Within HSE06 with spin–orbit coupling, SnHgCu2Se2S2 (space group C2) is found to have a smallest eigenvalue of the electron effective-mass tensor of 0.083 m_0, an electron effective mass along the heaviest direction of 0.094 m_0, an electron density-of-states effective mass of 0.081 m_0, an effective conduction band density of states (300 K) of 5.7e+17 cm^-3, an effective mass (holes) of 0.78 m_0 and a minimum hole effective mass over all directions of 0.57 m_0.

Within HSE06, Cu2PO4 (space group P-1) is found to have a smallest eigenvalue of the electron effective-mass tensor of 4.3 m_0, an electron effective mass along the heaviest direction of 9.4 m_0, an electron density-of-states effective mass of 3.2 m_0, an effective conduction band density of states (300 K) of 1.4e+20 cm^-3, an effective mass (holes) of 11 m_0 and a minimum hole effective mass over all directions of 5.6 m_0.